r²SCAN+rVV10 run on Bi2STe2 [R3m, #160], at 300 K finished: cubic force at classical thermal amplitudes (% of harmonic) = 21, percentage contribution of four-phonon processes to the scattering of heat-carrying phonons = 10, percent of lattice heat conduction due to interband phonon tunneling = 9
hybrid DFT (HSE06) run on Co3Hf2NiSi4 [C222, #21] finished: mean density of states in a window of roughly ±0.2 eV centred on E_F = 0.396 states/eV per atom
HSE06+D3 run on C4F6 [R-3m], +1% biaxial strain in the (0001) plane finished: volume = 14.2 Å^3/atom
hybrid DFT (HSE06) run on AlInSe2 [P-1, #2] finished: theoretical energy gap = 1.37 eV
hybrid DFT (HSE06) run on SrScPt2Ga2 [P-3m1] finished: mean density of states in a window of roughly ±0.2 eV centred on E_F = 0.511 states/eV per atom
DFT (r2SCAN) run on CrTiV [Imma, #74] finished: imaginary part of the interband dielectric function at 3 eV = 21, imaginary part of the interband dielectric function at 5 eV = 9.4
r²SCAN+rVV10 run on simple cubic Bi finished: absorption cross section per particle volume (C_abs/V) for a small sphere immersed in water, 400 to 700 nm = 1.1 μm²/μm³, absorption cross section per particle volume (C_abs/V) for a small sphere immersed in water, 700 to 1350 nm = 0.18 μm²/μm³
r²SCAN+rVV10 run on C12H14CoN4O6S2 [P21/c] finished: mean atoms-in-molecules (AIM) charge on Co = 1.48 e, mean atoms-in-molecules (AIM) charge on C = 0.34 e, mean atoms-in-molecules (AIM) charge on O = -1.05 e, mean atoms-in-molecules (AIM) charge on N = -1.09 e, mean atoms-in-molecules (AIM) charge on H = 0.34 e, mean atoms-in-molecules (AIM) charge on S = 0.13 e
DFT (r2SCAN) run on HfAgIn [Cmcm] finished: per-atom electron population of the occupied Hf(5d) states = 3.2, normalized first moment of the occupied Hf 5d projected density of states about E_F = -2.01 eV, per-atom electron population of the occupied Ag(4d) states = 9.7, normalized first moment of the occupied Ag 4d projected density of states about E_F = -5.62 eV, per-atom electron population of the occupied In(5s) states = 1.1, normalized first moment of the occupied In 5s projected density of states about E_F = -6.42 eV
DFT (r2SCAN) run on HfNb6Ta5(101) slab [Immm, #71] finished: specific surface energy = 2.40 J/m2
SevenNet-l3i5 (machine-learned potential) run on Pt2Se3Te, neutral Te on the Se site (site 3 of 3) in a sheet, 24-atom cell, from the pure elements (remark: doubtful: it includes the strain energy of another functional's geometry) finished: defect formation energy = -0.05 eV
DFT (r2SCAN) run on ScTiIn [Cmcm] finished: volume = 20.9 Å^3/atom